Compound; Symmetry; Theory; Result
C2 N2 Se3; Pnma, No. 62; rVV10; "unit cell volume 590.3 Å³; number of formula units Z 4"
chromium selenide (CrSe); P4/nmm, No. 129; r2SCAN; "unit cell volume 91.12 Å³; number of formula units Z 2; volume per atom 22.78 Å³"
SiO2; I41/amd; r2SCAN; unit cell volume (Z = 16) 964.8 Å³
Cu10Al7; C2/m; r2SCAN; "unit cell volume 903.7 Å³; number of atoms in the cell 68"